First-principles data

PBEsol gives Pt2AgCu2 intermetallic (space group No. 107) a DOS within ~0.2 eV of E_F of 0.733 states/eV per atom.